DFT results

Compound; Space group; System; Functional; Remark; Result
LaMnN3; P-1, no. 2; -; DFT-r2SCAN; -; magnetic moment per atom 0.0 μ_B/atom
largely disordered Pb3La/a-Al2O3 gate stack; -; -; r²SCAN with HSE06 band edges; "a learned potential made the glass; doubtful"; hole Schottky barrier 4.80 eV
CuAuF5; P-1; -; DFT-r2SCAN; -; E_form -1.5 eV/atom
Ca3RuGa3Ge2; P-62m; -; DFT-r2SCAN; -; worst-axis resistivity scaling figure of merit ρ_0 × λ 27.2 ×10⁻¹⁶ Ω m²
CaCrO(AsO4); C2/c, no. 15; -; r²SCAN+U; -; "√⟨u_a²⟩ of As at 298 K 0.061 Å; square root of the b-axis mean-square displacement of As at 298 K 0.061 Å; r.m.s. amplitude of thermal vibration of As along the c-axis at T = 298 K 0.065 Å; √⟨u_a²⟩ of O at 298 K 0.082 Å; square root of the b-axis mean-square displacement of O at 298 K 0.084 Å; r.m.s. amplitude of thermal vibration of O along the c-axis at T = 298 K 0.088 Å"
Au2InSbSe4; P1; -; r²SCAN+rVV10; -; "elastic stiffness constant C44 17.8 GPa; elastic stiffness constant C55 6.8 GPa; elastic stiffness constant C66 13.8 GPa; elastic stiffness constant C14 2.4 GPa; elastic stiffness constant C15 -1.7 GPa; elastic stiffness constant C16 3.4 GPa"
non-crystalline Sb0.11Se0.82S0.07; -; -; r²SCAN+rVV10; a learned potential made the glass; "specific heat capacity in the harmonic approximation at 100 K 0.226 J/g·K; specific heat capacity in the harmonic approximation at 150 K 0.262 J/g·K; specific heat capacity in the harmonic approximation at 200 K 0.281 J/g·K; specific heat capacity in the harmonic approximation at 250 K 0.290 J/g·K; specific heat capacity in the harmonic approximation at 300 K 0.296 J/g·K; specific heat capacity in the harmonic approximation at 400 K 0.302 J/g·K"
Ni8Li; I4/mmm, no. 139; -; DFT-HSE06; -; "electronic density of states near the Fermi level (within about 0.2 eV) 0.343 states/eV per atom; spin polarisation near the Fermi level -39.28 %; largest local magnetic moment (spin contribution) 0.835 μB"
RbCaBiCl6; P-31c, no. 163; -; r²SCAN+rVV10; -; "principal EFG component V_zz at the Cl site 8.17 ×10²¹ V/m²; EFG asymmetry parameter η at the Cl site 0.42; magnitude of the Cl quadrupole coupling constant 16.1 MHz; max. NQR freq. (Cl) 8.31 MHz"
Ca2V2O7; P-1, no. 2; -; r²SCAN with spin–orbit coupling; -; "VB spin splitting 0.00 meV; k-linear spin-splitting coefficient of the valence band 0.00 eV Å; conduction band spin-splitting energy 0.00 meV; spin-splitting parameter α of the conduction band 0.00 eV Å"
Rb2BaCr2O8; R-3m, no. 166; -; DFT-r2SCAN; -; "average atomic basin volume of rubidium from Bader analysis 23.3 Å^3; average atomic basin volume of barium from Bader analysis 24.3 Å^3; average atomic basin volume of chromium from Bader analysis 7.1 Å^3; average atomic basin volume of oxygen from Bader analysis 16.4 Å^3"
PaSnCl6; R-3; 119Sn Mössbauer spectrum; r²SCAN+rVV10; -; "Sn isomer shift relative to CaSnO3 or SnO2 4.35 mm/s; Sn Mössbauer ΔE_Q 0.01 mm/s; principal EFG component V_zz at the Sn site -0.101 ×10²¹ V/m²; EFG asymmetry parameter η at the Sn site 0.00"
Th2CoAu; P21/m, no. 11; -; DFT-r2SCAN; -; "spectral width of the indefinite-permittivity range 0.00 eV; mean ε2 over 800–2500 nm (interband only, no Drude term) 49"
MgRhCu; Imma; -; DFT-r2SCAN; -; "color coordinate L* 82; a* value 1; CIELAB b* 2; C* (CIELAB color) 2"
MgAuF6; R-3, no. 148; -; DFT-r2SCAN; -; "first-neighbor distance r(Mg–F) 1.99 Å; first-neighbor distance r(Au–F) 2.01 Å"
ScZr2In3; Cmmm, no. 65; -3.6% biaxial strain in the (010) plane, other dimensions held; DFT-PBEsol; -; "electronic density of states near the Fermi level (within about 0.2 eV) 0.737 states/eV per atom; strain energy E_s 41.21 meV per atom; ⟨σ_∥⟩ (tension positive) -9.337 GPa"